Simulation summary

Within HSE, SrLaAgS3 (space group #12) is found to have a computed least direct gap of 1.87 eV and a computed band gap with spin-orbit coupling of 1.85 eV.
Within r2SCAN with HSE06 band edges, the Nb(Hf) defect in Sr3CaHf4O12 (space group #6) (2c site (0.49, 0.25, 0.97)) (remark: further charges may be stable) is found to have a zero phonon line (hole capture at charge 0) of 4.41 eV, a relaxation energy (hole capture at charge 0) of 1.01 eV, a mean phonon energy (hole capture at charge 0) of 82 meV, a lower bound on the Huang Rhys factor (hole capture at charge 0) of 12.3, a classical barrier to nonradiative capture (hole capture at charge 0) of 2.84 eV and an emission peak if radiative (hole capture at charge 0) of 3.40 eV.